Ba1 Hf1 In1 Si2 (space group Cmmm, no. 65); PBE; cell volume V (Z = 4): 490.3 Å³
Al1 Sc2 Zn1 (space group P4/mmm, no. 123); HSE06; unit cell volume: 76.09 Å³; number of formula units Z: 1
Ni4MgSb (space group C2/m); PBEsol; unit cell volume: 153.1 Å³; number of formula units Z: 2
Ga3 Pt1 Y2 (space group Cm, no. 8); r2SCAN; cell volume V (12 atoms): 238.1 Å³; volume per atom: 19.84 Å³